Simulation summary

hexagonal erbium manganite in No. 185
functional: r²SCAN+U
volume of the unit cell (Z = 6): 364.2 Å³

ThMgN2 in No. 194
functional: r2SCAN
volume of the unit cell: 111.8 Å³
number of formula units Z: 2
volume per atom: 13.97 Å³

germanium in No. 139
functional: r2SCAN
volume of the unit cell (8 atoms): 193.6 Å³
volume per atom: 24.20 Å³

Au2Nb in No. 191
functional: BEEF-vdW
volume of the unit cell: 53.70 Å³
number of atoms in the cell: 3
volume per atom: 17.90 Å³

Ba2CrVSO5 in I4mm
functional: SevenNet-0 (machine-learned potential)
remark: not the ground state
volume of the unit cell: 288.1 Å³
number of formula units Z: 2
volume per atom: 14.41 Å³

Sn2Ir3S2 in No. 166
functional: PBE
volume of the unit cell (hexagonal axes, Z = 3): 389.3 Å³

B4N3P in No. 156
functional: PBEsol
volume of the unit cell: 57.03 Å³
number of formula units Z: 1

IrCo2Hf3 in No. 65
functional: r2SCAN
volume of the unit cell (Z = 2): 198.2 Å³